Computed values

Crystal	Space group	Functional	Unit cell volume (hexagonal axes) [Å³]	Number of atoms in the cell	Volume per atom [Å³]
CaAs2S4	R-3m, #166	r2SCAN+D3(BJ)	441.8	21	21.04